Computed values

TiCa2O4 [Pnma, no. 62], F atom occupying an O lattice site, site 8d at 0.16 0.54 0.28 by HSE06 => donor level (+1/0) above E_v 4.38 eV, donor level (+1/0) below E_c 1.45 eV, acceptor level (0/-1) above E_v 5.53 eV, acceptor level (0/-1) below E_c 0.30 eV
wolframite InTaO4 [P2/c], N on O's site, site 4g at 0.29 0.4 0.06 by r2SCAN with HSE06 band edges => acceptor level (0/-1) above E_v 2.25 eV, acceptor level (0/-1) below E_c 3.05 eV
Y5NiSe4 [I4/m], +1.6% biaxial strain in the (001) plane by HISS => mean atomic volume 24.3 Å³ per atom
Ga3InO6 [Cm, no. 8], Ga interstitial by DD-RSH-CAM (remark: further charges may be stable; The perfect crystal gains by a distortion that a defect or a carrier set off in another calculation, so it is probably unstable at 0 K, and these numbers are for the undistorted form) => triple donor level (+3/+2) above E_v 4.51 eV, triple donor level (+3/+2) below E_c 0.17 eV, double donor level (+2/+1) above E_v 4.60 eV, double donor level (+2/+1) below E_c 0.08 eV, donor level (+1/0) above E_v 4.66 eV, donor level (+1/0) below E_c 0.02 eV
Bi4Ca3Sr2 [P21/c, no. 14], (11-3) facet by r2SCAN+rVV10 => E_surf 0.71 J m⁻²
Na4NiRuO6 [C2] by r2SCAN+U => n(Ni 3d) per atom summed over filled states 8.1, Ni 3d-band center vs. VBM (occupied states) -3.32 eV, n(Ru 4d) per atom summed over filled states 5.6, Ru 4d-band center vs. VBM (occupied states) -4.05 eV, n(O 2p) per atom summed over filled states 5.0, O 2p-band center vs. VBM (occupied states) -2.65 eV
amorphous Hf0.9Sr0.1O1.9 on 4H-SiC by r2SCAN with hybrid band edges (remark: a learned potential made the glass) => valence-band edge of 4H-SiC above that of Hf0.9Sr0.1O1.9 2.16 eV
La2NCl [R-3m, no. 166] by r2SCAN => main component V_zz of the EFG tensor at La 1.02 ×10²¹ V/m², asymmetry parameter η of the La EFG tensor 0.00, La quadrupolar coupling constant C_Q (absolute value) 5.08 MHz, highest nuclear quadrupole resonance frequency of lanthanum 1.09 MHz, main component V_zz of the EFG tensor at N 0.26 ×10²¹ V/m², asymmetry parameter η of the N EFG tensor 0.00
AuYS2 [P63/mmc, no. 194] by r2SCAN+rVV10 => hull distance 79 meV per atom, cohesive energy of the solid 5.04 eV atom⁻¹, density 5.53 g/cm3, formation energy per atom including spin-orbit coupling -1.447 eV atom⁻¹
gallium orthoniobate (GaNbO4) [C2/m, no. 12], (001) facet by r2SCAN => surface χ (semilocal DFT) 3.36 eV, surface semilocal ionization energy 7.49 eV
Na4NpO5 [I4/m] by Boltzmann equation in r2SCAN+rVV10 => off-diagonal fraction κ_OD/κ_L at room temperature (BTE, r2SCAN) 4.64 %, mean relative spectral width of the phonon modes at room temperature from Boltzmann transport theory at the r²SCAN level 2.54 %
LuKO2 [R-3m, no. 166], at 300 K by r2SCAN => frequency ω at which the normalized cumulative κ_L of 100 nm grains reaches 50% 107 1/cm, frequency ω at which the normalized cumulative κ_L of 100 nm grains reaches 90% 172 1/cm